CsRbCd$_2$P$_2$ in P4mm / mTASK / hole mass (harmonic mean over directions) 0.607 m_e
SrHN in I4mm / optB88-vdW / energy of formation -0.84 eV/atom